Computed values

| Compound | Symmetry | Theory | Mn²⁺ luminescence energy from r2SCAN+U [eV] |
|---|---|---|---|
| potassium magnesium zirconium fluoride KMgZrF₇ | P2₁/c, no. 14 | r2SCAN+U, scaled to measurement | 2.16 |